Calculated properties

Calculations on AgCu7 (Cmmm, #65) with r²SCAN yield a DOS near E_F (about ±0.4 eV) of 0.281 states/eV per atom.
Calculations on ordered Sn0.8Ge0.2 (I4/m, #87) with HSE (remark: doubtful: a reported test of magnetic order or of stability may not show what is said of it) yield a DOS near E_F (about ±0.4 eV) of 0.506 states/eV per atom and a maximum zone-centre phonon frequency ω_max of the modelled cell of 114.1 cm^-1.
With vdW-DF2, we obtain for MgZr2In (Fmmm, #69) a DOS near E_F (about ±0.4 eV) of 0.976 states/eV per atom.
Calculations on Al2Mo4W (R3m, #160) with HSE yield a DOS near E_F (about ±0.4 eV) of 0.557 states/eV per atom and an Al2W5–Al2Mo5 mixing energy (R-3m endmembers as reference) of -19.71 meV/atom.
Calculations on MoMnFeAl (F-43m, #216) with HSE yield a DOS near E_F (about ±0.4 eV) of 0.280 states/eV per atom.
Calculations on a neutral missing Mo atom (v_Mo) (site 2 of 2) in MoN (P63/mmc, #194) (32-atom simulation cell) with AM05 yield a DOS near E_F (about ±0.4 eV) of 0.403 states/eV per atom.
With GGA-PBEsol, we obtain for FeCoPd4 (P21/m, #11) a DOS near E_F (about ±0.4 eV) of 0.986 states/eV per atom, a degree of spin polarisation around E_F of -48.82 % and a largest local magnetic moment (spin contribution) of 3.151 μ_B.
With r²SCAN, we obtain for a Pt atom occupying a Pd lattice site (Pt_Pd) (next to 12 Pd) in CoPd3 (P4/mmm, #123) (1 in every 24 substituted) (remark: doubtful: the cell isn't fully relaxed) a DOS near E_F (about ±0.4 eV) of 0.894 states/eV per atom, a degree of spin polarisation around E_F of -52.01 %, a M_tot per cell of 24.65 μ_B and a largest local magnetic moment (spin contribution) of 2.328 μ_B.
Calculations on TiCrB4 (P6/mmm) (on the lattice of MnCrB4) with r2SCAN+SOC yield a DOS near E_F (about ±0.4 eV) of 0.407 states/eV per atom.
With v2-sregTM, we obtain for In6PSb5 (Pmmm) a DOS near E_F (about ±0.4 eV) of 0.538 states/eV per atom.
With GGA-PBEsol, we obtain for a Hg atom occupying a Cu lattice site (Hg_Cu) in LaCu2O4 (I41/a, #88) (1 in every 8 substituted) a DOS near E_F (about ±0.4 eV) of 0.349 states/eV per atom, a degree of spin polarisation around E_F of 9.87 %, a M_tot per cell of 2.726 μ_B and a largest local magnetic moment (spin contribution) of 0.369 μ_B.
With r²SCAN, we obtain for Ag substituting for Au (7-fold site) in Au4Sn2Sb (P21/m) (1 in 16) a DOS near E_F (about ±0.4 eV) of 0.400 states/eV per atom.
With GGA-PBEsol, we obtain for ZrNiGe (Pnma, #62) a DOS near E_F (about ±0.4 eV) of 0.482 states/eV per atom.
With GGA-PBEsol, we obtain for Mn substituting for Ir in Y2Ir3Zn (R-3m) (1 in 12) a DOS near E_F (about ±0.4 eV) of 0.733 states/eV per atom, a degree of spin polarisation around E_F of -3.89 %, a M_tot per cell of 3.068 μ_B and a largest local magnetic moment (spin contribution) of 2.917 μ_B.
With r2SCAN+SOC, we obtain for Ba2AuAg3Sn4 (P-4m2, #115) a DOS near E_F (about ±0.4 eV) of 0.460 states/eV per atom.
With r2SCAN+rVV10, we obtain for RuIr3 (I4/mmm, #139) a DOS near E_F (about ±0.4 eV) of 0.838 states/eV per atom.
Calculations on an Au atom occupying a Mg lattice site (Au_Mg) in CaMgAg4 (F-43m, #216) (1 in every 4 substituted) with r²SCAN yield a DOS near E_F (about ±0.4 eV) of 0.435 states/eV per atom.
With r2SCAN+D3(BJ)-ATM, we obtain for Ga4AlBN2As4 (Cm, #8) a DOS near E_F (about ±0.4 eV) of 0.066 states/eV per atom and a Ga2AlNAs2–Ga2BNAs2 mixing energy (P3m1 endmembers as reference) of 20.26 meV/atom.
Calculations on a neutral Fe vacancy in FeCo4Al3 (P4/mmm) (32-atom cell) with DFT-LDA yield a DOS near E_F (about ±0.4 eV) of 0.629 states/eV per atom, a degree of spin polarisation around E_F of -4.90 %, a M_tot per cell of 14.02 μ_B and a largest local magnetic moment (spin contribution) of 2.692 μ_B.
With HISS, we obtain for BaNbAs (P4/nmm, #129) a DOS near E_F (about ±0.4 eV) of 0.328 states/eV per atom.
With WC, we obtain for AgInSeS (R3m) (1 + 1 superlattice) (remark: doubtful: the average over energy may be far from the value at the Fermi level itself, and can even change the other way) a DOS near E_F (about ±0.4 eV) of 0.338 states/eV per atom.
With BEEF-vdW, we obtain for ordered Hf0.25Zr0.75Si2 (Cm, #8) (ordered, space group Cm) a DOS near E_F (about ±0.4 eV) of 0.276 states/eV per atom.
With GGA-PBEsol, we obtain for Ta4AlSi (I422, #97) a DOS near E_F (about ±0.4 eV) of 0.611 states/eV per atom.
Calculations on Ti2ZnN (R-3m, #166) with SCAN yield a DOS near E_F (about ±0.4 eV) of 0.548 states/eV per atom.
Calculations on Mo substituting for Nb in Nb2WCo9 (P4/mmm) (1 in 8) with SG4 yield a DOS near E_F (about ±0.4 eV) of 0.948 states/eV per atom.
With TM, we obtain for a neutral missing Ni atom (v_Ni) (site 3 of 3) in FePt2Ni5 (Cmmm, #65) (32-atom simulation cell) a DOS near E_F (about ±0.4 eV) of 1.021 states/eV per atom, a degree of spin polarisation around E_F of -48.02 %, a M_tot per cell of 28.1 μ_B and a largest local magnetic moment (spin contribution) of 3.047 μ_B.
Calculations on TiPt6Ga (P4/mmm, #123) with rev-vdW-DF2 yield a DOS near E_F (about ±0.4 eV) of 0.486 states/eV per atom.
With HSE, we obtain for a neutral native In interstitial (In_i) in Y3PtAuAgIn3 (P3, #143) (27-atom simulation cell) a DOS near E_F (about ±0.4 eV) of 0.268 states/eV per atom.
Calculations on a N atom occupying a C lattice site (N_C) (next to 1 C) in YC2 (C2/m, #12) (1 in every 16 substituted) with r2SCAN+SOC yield a DOS near E_F (about ±0.4 eV) of 0.133 states/eV per atom.
With r²SCAN, we obtain for a neutral H interstitial in AgCuO2 (P63/mmc) (32-atom cell) (remark: doubtful: the run may have ended in a false, metastable or unconverged electronic or spin state) a DOS near E_F (about ±0.4 eV) of 0.210 states/eV per atom, a degree of spin polarisation around E_F of -12.10 % and a M_tot per cell of 13.82 μ_B.
Calculations on La2AgCu3As4 (P-4m2, #115) with r2SCAN+D3(BJ)-ATM yield a DOS near E_F (about ±0.4 eV) of 0.186 states/eV per atom.
With r²SCAN, we obtain for Pd substituting for Co (site 4 of 6) in Ru2Co3 (P3m1) (16.7% Pd) a DOS near E_F (about ±0.4 eV) of 0.858 states/eV per atom, a degree of spin polarisation around E_F of -30.41 %, a M_tot per cell of 9.259 μ_B and a largest local magnetic moment (spin contribution) of 2.053 μ_B.